At the r2SCAN+rVV10 level, MoTi2Se6 (space group C2/m) shows a unit cell volume (Z = 2) of 381.8 Å³.
At the DFT-r2SCAN level, Mg2ZnAs2 (space group P3m1) shows a unit cell volume of 99.80 Å³ and a number of atoms in the cell of 5.
According to rVV10, ZrRuCl6 (space group P31m) has a unit cell volume (8 atoms) of 197.3 Å³.
At the r2SCAN+rVV10 level, Nb3Si5C6Ge2 (space group P3m1) shows a unit cell volume (16 atoms) of 212.2 Å³ and a volume per atom of 13.26 Å³.